First-principles data

compound  space group  method  result
SrHClF₂  P2₁/m  r2SCAN  unit cell volume 149.7 Å³; number of formula units Z 2
Cd2Hg2Se3Te  R3m  r2SCAN  unit cell volume (hexagonal axes) 737.1 Å³; number of atoms in the cell 24
Ba4AsBr5  Immm  r2SCAN+rVV10  conventional cell volume 791.8 Å³; number of formula units Z 2
Pd2AuCu2  C2/m  HSE06  cell volume (10 atoms) 143.8 Å³
Pb₂SSe  Pmm2  PBE  volume of the unit cell 115.1 Å³; number of formula units Z 1
CsNpO₄  P4/mmm  r2SCAN  cell volume V 114.3 Å³; number of formula units Z 1; volume per atom 19.05 Å³
lead metaantimonate  P3̄1m  rev-vdW-DF2  conventional cell volume (Z = 1) 139.9 Å³; volume per atom 15.54 Å³
Hf₂MnAl₃  R3̄m  r2SCAN  volume of the conventional unit cell (hexagonal axes, Z = 3) 304.7 Å³